Q: What does r²SCAN give for hexagonal Mn₄CoZnN₂ [P6̄m2, hexagonal]?
A: The modulus of rigidity is 89.1 GPa, the elastic modulus is 216 GPa, the Poisson ratio (ν) is 0.21, the volumetric mass density is 6.84 g/cm^3, the bulk modulus under hydrostatic loading is 125 GPa and the A^U is 0.02.

Task: estimate the r2SCAN+rVV10 result for the 119Sn Mössbauer spectrum of KNaSnBr6 [P-31c].
Answer: chemical isomer shift of tin relative to SnO₂ or CaSnO₃ 1.02 mm/s, electric quadrupole splitting at the tin nucleus 0.03 mm/s, Sn-site Vzz -0.34 ×10²¹ V/m² and (Vxx − Vyy)/Vzz at the Sn site 0.00

Task: estimate the GGA-PBEsol result for tetragonal AgAu₅Cd₂ [I4/mmm, tetragonal] (remark: without LO-TO splitting).
Answer: highest Γ-point phonon frequency 159 cm^-1

Task: estimate the r2SCAN+rVV10 result for monoclinic Bi₂SbSe₄ [C2/m, monoclinic].
Answer: density of states at the Fermi energy 0.28 per eV per atom

Q: What does r²SCAN give for rhombohedral La₃Pd₂Pt₇ [R3̄m, rhombohedral]?
A: The unscreened intraband plasma energy is 3.01 eV, the minimum unscreened ħω_p over polarizations is 2.35 eV, the negative of the ratio of the real to the imaginary part of the permittivity at 633 nm is 0.13, the solar energy absorption of an opaque layer is 41 %, the visible light transmittance of a 10 nm film is 21 % and the hyperbolic bandwidth is 0.00 eV.

Q: What does HISS+SOC give for rhombohedral IrPt [R3̄m, rhombohedral] (using the IrRh cell parameters)?
A: The N(E) within ~0.2 eV of EF is 0.879 states/eV per atom and the average Fermi velocity is 5.891 10⁵ m/s.

Task: estimate the GGA-PBEsol result for orthorhombic Pb₃CdTe₄ [Cmmm, orthorhombic].
Answer: lowest Γ-point phonon frequency excluding acoustic modes (imaginary reported as negative) 21.34 cm^-1

Q: What does r²SCAN give for Ba2Ir3AuSn4 [P-4m2]?
A: The interband ε2 at 3 eV is 7.1 and the interband ε2 at 5 eV is 6.3.

Q: What does r2SCAN+rVV10 give for orthorhombic Sr₂HgUS₅ [Cmc2₁, orthorhombic]?
A: The calculated bandgap energy is 0.5 eV.

Q: What does HSE06 + spin-orbit coupling give for electron carriers in tetragonal BaMoO₄ (barium molybdate) [I4₁/amd, tetragonal]?
A: The (PF/τ)_max (300 K) is 4.1 ×10¹⁰ W/(m K² s), the (PF/τ)_max (600 K) is 11 ×10¹⁰ W/(m K² s) and the (PF/τ)_max (900 K) is 17 ×10¹⁰ W/(m K² s).

Task: estimate the a learned potential, quasi-harmonic to first order, on a structure that the potential relaxed and DFT didn't result for LaTi4S8 [R-3m].
Answer: αL (directional avg., 300 K, ML potential) 9.7 ppm/K, MLIP-predicted mean CLTE, 300 K to 1000 K 10.5 ppm/K, average Grüneisen parameter at 300 K from a machine-learning potential 1.006, constant-volume temperature derivative of pressure at 300 K from a machine-learned force field 1.74 MPa/K, linear thermal expansion coefficient along the a axis at 300 K from a machine-learning potential 11.7 ppm/K and αb (300 K, MLIP) 11.7 ppm/K

Task: estimate the HSEsol result for Pd substituting for Ta in theta-TaN [P-6m2] (12.5% Pd).
Answer: N(E) within ~0.4 eV of EF 0.215 states/eV per atom